| Compound | Symmetry | Functional | Result |
|---|---|---|---|
| MnNi2Al | P4/mmm | PBEsol | unit cell volume (Z = 1) 46.74 Å³ |
| monoclinic ScLaBr$_{4}$Cl$_{2}$ | No. 6 | PET-OMat-S+D3(BJ) (machine-learned potential) | unit cell volume 228.8 Å³; number of formula units Z 1; volume per atom 28.60 Å³ |
| tetragonal WSF$_{4}$ | No. 107 | r²SCAN+rVV10 | unit cell volume 212.3 Å³; number of formula units Z 2 |
| trigonal Hf$_{2}$C | No. 164 | HSE06 | unit cell volume 49.72 Å³; number of formula units Z 1 |
| trigonal SnCuW$_{2}$ | No. 156 | r2SCAN | unit cell volume (80 atoms) 1430 Å³; volume per atom 17.88 Å³ |
| cubic InPtZr | No. 216 | r2SCAN | unit cell volume 263.5 Å³; number of atoms in the cell 12 |
| tetragonal TaLaO$_{4}$ | No. 115 | SevenNet-l3i5 (machine-learned potential) | unit cell volume (6 atoms) 76.65 Å³ |
| In3AlP4 | I-42m | LDA | unit cell volume 373.8 Å³; number of atoms in the cell 16 |
| orthorhombic VY$_{2}$Te$_{5}$ | No. 57 | r²SCAN+rVV10 | unit cell volume (32 atoms) 923.8 Å³ |
| monoclinic Pu$_{2}$SrNaTe$_{4}$ | No. 10 | r²SCAN+rVV10 | unit cell volume 271.1 Å³; number of formula units Z 1 |
| Mg2Pt3Al | P4/mmm | r2SCAN | unit cell volume 90.72 Å³; number of atoms in the cell 6 |
| Hf2TiVO8 | P-1 | SevenNet-l3i5 (machine-learned potential) | unit cell volume (Z = 1) 139.0 Å³; volume per atom 11.58 Å³ |